Calculated properties

Q: What does GGA-PBEsol give for full-Heusler LuNi₂Sn?
A: The bulk modulus B_0 is 134 GPa.